Simulation summary

PET-MAD-S 1.6 (machine-learned potential) run on V4C2AsSe (P-6m2) finished: lowest zone-center optical phonon frequency (negative if imaginary) = 121.7 1/cm
PET-OMat-S (machine-learned potential) run on BeCu2SnTe4 (I-42m) finished: lowest zone-center optical phonon frequency (negative if imaginary) = 54.82 1/cm